Calculated properties

HSEsol gives GaInAg₂SeTe₃ (P1) a harmonic average of the effective mass of holes over crystal directions of 0.209 m₀, a modulus of rigidity (Hill average) of 17.58 GPa, an isotropic Young's modulus in the Voigt–Reuss–Hill (VRH) scheme of 47.24 GPa, a highest zone-center phonon frequency of the computed cell of 230.2 cm⁻¹, an Ag₂In₂SeTe₃–Ag₂Ga₂SeTe₃ mixing energy (C2 endmembers as reference) of 1.244 meV/atom and a Poisson's ratio (Voigt–Reuss–Hill average) of 0.343.

DFT (LDA) gives NaCl-type MgTe a median energy of optical excitations of 4.278 eV.

DFT-r2SCAN predicts that Sn₄Cu₂NbTi (P4mm) has an interband ε2 averaged over 800–2500 nm of 31.

r2SCAN + spin-orbit coupling predicts that BaPb (Cmcm) (remark: The undoped crystal's own electrons and holes change the coefficient by 10 μV/K or more up to 10²¹ per cm³ at 300 K, up to 10²¹ at 600 K and up to 10²¹ at 900 K, and the second set's often at heavier doping and lower temperature too. Those values, of which some even have their sign reversed, hang on the overlap, and on giving electrons and holes the same relaxation time. r2SCAN can close a real gap. HSE06 gives these bands no gap) has an intrinsic a-axis thermopower at 300 K of 2 μV/K, an intrinsic a-axis thermopower at 600 K of 8 μV/K, an intrinsic a-axis thermopower at 900 K of 14 μV/K, an intrinsic Sbb(300 K) of -40 μV/K, an intrinsic Sbb(600 K) of -84 μV/K and an intrinsic Sbb(900 K) of -118 μV/K.